First-principles data

Q: What does PBEsol give for VW2Si6 in Immm, No. 71?
A: The volume of the unit cell (18 atoms) is 236.8 Å³ and the volume per atom is 13.15 Å³.

Q: What does r2SCAN give for GdPd2PtB in P4mm?
A: The volume of the conventional unit cell (5 atoms) is 79.55 Å³ and the volume per atom is 15.91 Å³.

Task: estimate the PET-OMat-S (machine-learned potential) result for CaPbTe2 in R-3m.
Answer: unit cell volume (hexagonal axes, Z = 3) 412.5 Å³

Q: What does HSE06 give for Ba6ZrNb4O18 in R-3m, No. 166?
A: The volume of the unit cell (hexagonal axes) is 1250 Å³ and the number of formula units Z is 3.

Q: What does r2SCAN give for hexagonal close-packed Y?
A: The unit cell volume (2 atoms) is 67.48 Å³.

Task: estimate the HSE06 result for AuInTe4 in P-1, No. 2 (remark: doubtful).
Answer: cell volume V (6 atoms) 185.5 Å³

Task: estimate the r2SCAN result for AgSe in R-3m, No. 166.
Answer: unit cell volume (hexagonal axes) 302.0 Å³ and number of formula units Z 6

Task: estimate the PBEsol result for Ta2C in P63mc, No. 186.
Answer: unit cell volume (12 atoms) 163.7 Å³

Task: estimate the PET-OMat-S (machine-learned potential) result for CuGaTe2 in R-3m, No. 166.
Answer: volume of the conventional unit cell (hexagonal axes) 276.5 Å³ and number of atoms in the cell 12

Q: What does PBE give for InF3 in R-3c, No. 167?
A: The cell volume (hexagonal axes, 24 atoms) is 389.0 Å³.

Task: estimate the HSE06+D3(BJ) result for Nb10Se3O in Amm2, No. 38.
Answer: conventional cell volume 456.6 Å³ and number of formula units Z 2

Task: estimate the r2SCAN+rVV10 result for CsKZrO3 in C2/m, No. 12.
Answer: cell volume V 408.0 Å³ and number of atoms in the cell 24

Q: What does PBE give for ReC in P-6m2?
A: The cell volume is 20.20 Å³ and the number of atoms in the cell is 2.

Task: estimate the r2SCAN result for YCrRu in Imma, No. 74.
Answer: cell volume (Z = 4) 217.7 Å³ and volume per atom 18.14 Å³

Q: What does MACE-MPA-0 (machine-learned potential) give for NaBiZrTiO6 in Cm, No. 8?
A: The unit-cell volume is 339.5 Å³ and the number of atoms in the cell is 20.

Task: estimate the rev-vdW-DF2 result for YSc2InN in P4/mmm.
Answer: unit cell volume (5 atoms) 95.19 Å³

Task: estimate the r2SCAN+rVV10 result for C2H12Cl2N8O10Sr in P-1, No. 2.
Answer: volume of the conventional unit cell 713.3 Å³, number of atoms in the cell 70 and volume per atom 10.19 Å³

Q: What does PBEsol give for RuCu8 in I4/mmm?
A: The volume of the conventional unit cell is 209.8 Å³, the number of atoms in the cell is 18 and the volume per atom is 11.66 Å³.

Q: What does r2SCAN+rVV10 give for BeSiSb2 in I-42d, No. 122?
A: The unit cell volume (Z = 4) is 389.1 Å³.

Task: estimate the PBEsol result for Cd2Zn3S4Te in R3m.
Answer: conventional cell volume (hexagonal axes) 686.1 Å³ and number of atoms in the cell 30

Task: estimate the LDA result for wurtzite ZnTe in P63mc, No. 186.
Answer: unit-cell volume 106.5 Å³ and number of atoms in the cell 4

Q: What does PET-OMat-S (machine-learned potential) give for Sr2TiRuO6 in P4/mmm, No. 123?
A: The volume of the conventional unit cell is 123.2 Å³, the number of formula units Z is 1 and the volume per atom is 12.32 Å³.

Q: What does r2SCAN+rVV10 give for Ag2HgCl4 in Cmmm, No. 65?
A: The unit-cell volume (Z = 2) is 328.9 Å³.

Task: estimate the MACE-MPA-0 (machine-learned potential) result for Nb2Ru in P-3m1.
Answer: unit-cell volume 99.55 Å³ and number of atoms in the cell 6

Q: What does LDA give for WCo2Ni in I4/mmm?
A: The cell volume V (8 atoms) is 88.27 Å³.

Q: What does r2SCAN give for ε-NbN in P63/mmc, No. 194?
A: The cell volume (8 atoms) is 86.96 Å³.

Q: What does r2SCAN give for In2Ga2N3As in R3m?
A: The unit cell volume (hexagonal axes) is 385.8 Å³ and the number of atoms in the cell is 24.

Q: What does r2SCAN+rVV10 give for Cu2ZnSnTeSe3 in Cm?
A: The unit-cell volume (Z = 2) is 385.0 Å³.

Q: What does PET-OMat-S (machine-learned potential) give for Y3Sc2Ga3N8 in Cm, No. 8?
A: The unit cell volume (32 atoms) is 414.7 Å³.

Q: What does PET-OMAD-S (machine-learned potential) give for Ti2Fe in I4/mcm, No. 140?
A: The unit cell volume (12 atoms) is 172.8 Å³.

Q: What does optB88-vdW give for InBN2 in P-4m2?
A: The unit cell volume (4 atoms) is 41.17 Å³.

Q: What does r2SCAN give for Al4Ge3O12 in C2/m, No. 12?
A: The volume of the unit cell is 367.1 Å³ and the number of formula units Z is 2.